| formula | symmetry | method | minimum optical phonon frequency ω_min at the Γ point (imaginary modes negative) [1/cm] |
|---|---|---|---|
| rhombohedral In3Ga2B2P7 | R3m, No. 160 | DFT-PBEsol | 37.44 |